{"formula": "zircon-type LuPO4", "sg": "I41/amd", "xc": "DFT-HSE06", "calculated smallest direct band-gap energy E_g,dir [eV]": 8.10, "measured": "band gap 8.27 eV (approximate)"}
{"formula": "AsTeCl", "sg": "P63mc", "xc": "DFT-HSE06", "calculated smallest direct band-gap energy E_g,dir [eV]": 1.70}